DFT results

According to HSE06 hybrid DFT, S on N's site in spinel Sn3N4 (Fd-3m) has a (1+/0) defect level above the top of the valence band of 1.64 eV and a (1+/0) defect level below the bottom of the conduction band of 0.00 eV. At the r²SCAN with HSE06 band edges level, an arsenic-on-zinc antisite defect in nowackiite (Cu6Zn3As4S12) (remark: further charges may be stable) shows a (1+/1−) defect level above the top of the valence band of 0.64 eV and a (1+/1−) defect level below the bottom of the conduction band of 0.99 eV. At the HSE06 hybrid DFT level, a gallium interstitial in Sr3Ga2O6 (I4/mmm) shows a (3+/2+) defect level above the top of the valence band of 2.64 eV, a (3+/2+) defect level below the bottom of the conduction band of 0.21 eV, a (2+/1+) defect level above the top of the valence band of 2.64 eV and a (2+/1+) defect level below the bottom of the conduction band of 0.20 eV. At the HSE06 hybrid DFT level, sulfur incorporated on the nitrogen sublattice in SrBe2N2 (I4/mcm) shows a (1+/0) defect level above the top of the valence band of 3.02 eV and a (1+/0) defect level below the bottom of the conduction band of 0.04 eV.